Computed values

Crystal & Space group & System & Method & Remark & Result & expt. \\
\hline
La$_{3}$Co$_{2}$ & R$\bar{3}$c & - & r2SCAN & - & real permittivity ε′ at 633 nm -0.01; Im(ε) at 633 nm 25 & - \\
Ni$_{3}$B & Pnma & - & rVV10 & - & formation enthalpy -0.21 eV per atom & formation enthalpy = -88.9 kJ/mol, or -0.23 eV/atom (orthorhombic, 298 K) \\
CaPd$_{9}$Sb$_{2}$ & P4/mmm & - & r2SCAN & - & ε$_{2}$^inter(0.5 eV) 50; ε$_{2}$^inter(0.75 eV) 55; ε$_{2}$^inter(1 eV) 42; ε$_{2}$^inter(1.25 eV) 40; ε$_{2}$^inter(1.5 eV) 39; ε$_{2}$^inter(2 eV) 25 & - \\
Pt$_{2}$AuIn & P4/mmm & - & r2SCAN & - & modulus of elasticity in shear 62.2 GPa; elastic modulus (E) 168 GPa; Poisson's ratio 0.35; theoretical density 17.4 g/cm^3; bulk modulus (K) 191 GPa; universal anisotropy 0.33 & - \\
CuMnO2 & C2/m & at 300 K & r2SCAN+U & - & 100 × F$_{cubic}$/F$_{harmonic}$ at classical thermal displacements 18; four-phonon scattering as a percentage of all scattering of heat-carrying phonons 13; off-diagonal contribution to lattice thermal conductivity in percent 1 & - \\
La$_{6}$InGa & P4/mmm & - & r2SCAN & - & log-log slope of magnetic moment versus volume 7.99; bulk modulus (K) 38.8 GPa & - \\
Ta$_{3}$WSe$_{8}$ & Cm & 2D slab, 2 layers & rVV10 & - & computed band gap 0.00 eV & - \\
V$_{7}$Ru & I4/mmm & -1.5% uniaxial strain along [001] & HSE06 & - & volume 12.9 Å³/atom & - \\
interface of β-Ga$_{2}$O$_{3}$ with β-(Al$_{x}$Ga$_{1-x}$)$_{2}$O$_{3}$ (x = 0.375), coherently strained to (001)-oriented β-Al$_{0.5}$Ga$_{1.5}$O$_{3}$ & - & - & a dielectric-dependent hybrid + spin-orbit coupling & this method failed a lab check: barrier for holes & VBM of the first layer relative to the second layer 0.052 eV & - \\
Al$_{2}$VO$_{4}$ & C2/m & - & r2SCAN+U & - & computed band gap 1.56 eV & - \\
ScV$_{2}$N$_{3}$ & Immm & - & HSE06 & - & computed band gap 0.00 eV & - \\
C$_{16}$H$_{9}$NO$_{6}$ & Pc & - & r2SCAN+rVV10 & - & m$_{e}$* 5.80 m₀ & - \\
tetragonal BiOCl(001) with a cubic CdTe(110) overlayer & - & - & r2SCAN+rVV10 with HSE06 band edges & - & VBM of the film relative to the substrate 2.75 eV; CBM of the film relative to the substrate 0.681 eV & - \\
HfZrCu & P4/nmm & - & MACE-MPA-0 (machine-learned potential) & without LO-TO splitting & highest Γ-point phonon frequency 176 cm⁻¹ & - \\
HfMn$_{6}$Ge$_{6}$ & P6/mmm & (10$\bar{1}$1) face & RPBE & - & E$_{vac}$ − E$_{F}$ 4.37 eV & - \\
CrMnB$_{3}$ & Cmcm & - & r2SCAN & - & volume 8.0 Å³/atom & - \\